Simulation summary

Compound	Symmetry	Functional	Incompressibility [GPa]
Bi3AsS6	#11	r2SCAN+rVV10	29